Crystal	Symmetry	System	Functional	Remark	Result	observed
InSb	P42/mnm	-	DFT-HSE06	-	computed E_g^dir 0.350 eV	InSb (cubic, F-43m): band gap 0.18 eV (300 K)
Nb4Mo3Ir	#47	-	DFT-r2SCAN	-	width of the photon-energy range with hyperbolic dispersion 0.00 eV; mean ε2 over 800–2500 nm (interband only, no Drude term) 54	-
LiCrBO3	#2	-	r2SCAN+U	-	atomic volume 9.8 Å3/atom	-
Fe3CoPd2Ni6	P4mm	+1.5% biaxial strain in the (110) plane	EAM (force field)	-	strain energy per atom 3.716 meV atom⁻¹; ⟨σ_∥⟩ (tension positive) 3.302 GPa	-
strontium titanium trioxide	#11	calculated at 600 K	DFT-r2SCAN	-	lattice thermal conductivity 2.7 W/(m·K); isotopically pure lattice thermal conductivity 2.7 W/(m·K); lattice thermal conductivity including grain-boundary scattering (100 nm grains) 2.2 W/(m·K); lattice thermal diffusivity 1.1 mm²/s; ρc_v 2.35 MJ/(m³ K); heat-capacity-weighted anharmonic phonon linewidth as a percentage of frequency 5.5	-
TiRuRh6	#123	-	DFT-r2SCAN	-	distance between nearest rhodium atoms 2.67 Å; minimum ruthenium–rhodium bond distance d_min 2.69 Å; minimum titanium–rhodium bond distance d_min 2.69 Å	-
InBiSe2	R3m	-	DFT-PBEsol	-	lowest optical phonon frequency at Γ (imaginary shown as negative) 51.46 cm⁻¹	-
KCuZrSe3	#63	-	HSE06 + SOC	-	intrinsic carrier density at 600 K 9.5e+15 cm⁻³; intrinsic carrier density at 900 K 4e+17 cm⁻³	-
CuMg14AlO16	#123	calculated at 300 K	DFT-r2SCAN	-	cubic force at classical thermal amplitudes (% of harmonic) 13; percent of heat-carrying phonon scattering due to four-phonon processes 9	-
BaFeCoAs2	#119	double counting: fixed, bands: r2scan, kelvin: 600	r2SCAN+DMFT at 600 K with a fixed double counting, paramagnetic	-	band gap of the paramagnetic state from DMFT 0.0 eV; largest long-time local moment (z component, paramagnetic DMFT) 0.71 μ_B; maximum root-mean-square z component of the instantaneous local moment in DMFT 2.04 μ_B	-
LiTlZnTe2	#12	-	r2SCAN+rVV10	-	energy above the ground-state hull 42 meV atom⁻¹; E_coh per atom 2.76 eV atom⁻¹; mass density 6.26 g cm⁻³; formation energy with SOC -0.595 eV atom⁻¹	-
HfPt9Ga2	#123	-	DFT-r2SCAN	-	CIELAB lightness L* 82; CIELAB a* -1; b* -3; C*_ab 3	-
Sr2Zn3O5	#71	p-type carriers	r2SCAN + SOC	The undoped crystal's own electrons and holes change the coefficient by 10 μV/K or more up to 10¹⁸ per cm³ at 900 K, and the second set's often at heavier doping and lower temperature too. Those values hang on the gap, and on giving electrons and holes the same relaxation time. r2SCAN usually makes a gap too narrow. HSE06 gives these bands a gap of 2.01 eV	Seebeck coefficient at 300 K and a carrier concentration of 1e+18 cm⁻³ 636 μV/K; Seebeck coefficient at 300 K and a carrier concentration of 1e+19 cm⁻³ 438 μV/K; Seebeck coefficient at 300 K and a carrier concentration of 1e+20 cm⁻³ 240 μV/K; Seebeck coefficient at 300 K and a carrier concentration of 1e+21 cm⁻³ 61 μV/K	-
Sc3Ni2	P-3m1	-	DFT-r2SCAN	-	reflectivity at 450 nm 39 %; reflectivity at 550 nm 45 %; reflectivity at 633 nm 46 %; reflectivity at 650 nm 46 %	-
ScAlSe3	#40	conduction electrons	HSE06 + SOC	-	Seebeck coefficient at 300 K and a carrier concentration of 1e+18 cm⁻³ -552 μV/K; Seebeck coefficient at 300 K and a carrier concentration of 1e+19 cm⁻³ -354 μV/K; Seebeck coefficient at 300 K and a carrier concentration of 1e+20 cm⁻³ -161 μV/K; Seebeck coefficient at 300 K and a carrier concentration of 1e+21 cm⁻³ -66 μV/K	-
ThIr	#63	-	DFT-r2SCAN	-	G 21.3 GPa; tensile modulus 60.9 GPa; Poisson's ratio 0.43; mass density 15 g cm⁻³; bulk modulus (K) 136 GPa; universal anisotropy factor A_U 12	-
LaPdSn2Si	I4mm	-	PET-MAD-S 1.6 (machine-learned potential)	without LO-TO splitting	highest optical phonon frequency at Γ 340 cm⁻¹	-
aluminum chloride oxide	#29	calculated at 300 K	r2SCAN+rVV10	-	wavenumber below which vibrational modes carry 50% of the heat current 260 cm⁻¹; wavenumber below which vibrational modes carry 90% of the heat current 415 cm⁻¹	-
SrSnVF6	P-31c	-	r2SCAN+U	-	G 17.0 GPa; tensile modulus 45.8 GPa; Poisson's ratio 0.34; mass density 4.29 g cm⁻³; bulk modulus (K) 30.4 GPa; universal anisotropy factor A_U 4.9	-
Mg3(OH)2F4	#58	-	DFT-r2SCAN	-	principal EFG component V_zz at the O site 12.3 ×10²¹ V/m²; EFG asymmetry (O) 0.01; magnitude of C_Q(O) 7.63 MHz; highest O NQR frequency 2.29 MHz; principal EFG component V_zz at the H site 4.39 ×10²¹ V/m²; EFG asymmetry (H) 0.02	-
amorphous Na2Si2O5	-	Ce on Si's site, mean over sites, Fermi level at the valence band's top, against fcc Ce and Si	DFT-r2SCAN	the same calculation in HSE06 failed its lab check; a learned potential made the glass; a lower structure may be missing	E_form for charge state -1 2.22 eV	-
CsTlHg2Cl6	#15	-	r2SCAN+rVV10	-	energy above the ground-state hull 67 meV atom⁻¹; E_coh per atom 2.44 eV atom⁻¹; mass density 5.02 g cm⁻³; formation energy with SOC -1.175 eV atom⁻¹	-
Os2AsP3	#6	-	DFT-HSE06	-	computed band gap 1.28 eV	-
TaSe2	P-6m2	-	optB88-vdW	-	electronic density of states near the Fermi level (within about 0.4 eV) 0.660 states/eV per atom	-
Pt3RhTe8	#166	-	r2SCAN+rVV10	-	Pt 5d partial density of states at the Fermi level per eV per Pt atom 0.085; Rh 4d partial density of states at the Fermi level per eV per Rh atom 0.15; Te 5s partial density of states at the Fermi level per eV per Te atom 0.004; Te 5p partial density of states at the Fermi level per eV per Te atom 0.35	-
Cs2(SH)I	#11	-	r2SCAN+rVV10	-	Cs 5p PDOS per atom integrated over occupied states 6.0; centre of gravity of the occupied Cs 5p states with respect to the top of the valence band -7.68 eV; H 1s PDOS per atom integrated over occupied states 0.9; centre of gravity of the occupied H 1s states with respect to the top of the valence band -7.52 eV; S 3p PDOS per atom integrated over occupied states 5.0; centre of gravity of the occupied S 3p states with respect to the top of the valence band -0.97 eV	-
rock-salt TaC	Fm-3m	+3% uniaxial strain along [110]	DFT (LDA)	doubtful	strain energy per atom 13.90 meV atom⁻¹	-
Cs3Bi2Cl9	P-3m1	-	r2SCAN+rVV10	-	energy above the ground-state hull 0.0 meV atom⁻¹; E_coh per atom 3.17 eV atom⁻¹; mass density 4.08 g cm⁻³; formation energy with SOC -1.734 eV atom⁻¹	Cs3Bi2Cl9 (Pnma): density 3.848 g/cm³ (298 K)
AcOAt	#129	-	r2SCAN+rVV10	-	energy separation between the two highest valence bands 0.00 eV	-
AgMnSe2	#122	-	HSEsol	not the ground state; doubtful: it relaxed to a cell whose proportions differ from the given one's by over 8%	computed band gap 0.00 eV	-
Sc2TeO6	P42/mnm	Sc on Te's site, in the growth that favours it most	r2SCAN with HSE06 band edges	-	energy of formation for net charge 0 with the electron chemical potential at the VBM 6.95 eV; energy of formation for net charge -2 with the electron chemical potential at the VBM 8.17 eV; energy of formation for net charge -3 with the electron chemical potential at the VBM 9.56 eV	-
MgB2SiO6	#148	-	TASK	doubtful	hole effective mass (harmonic mean over directions) 1.412 m_0	-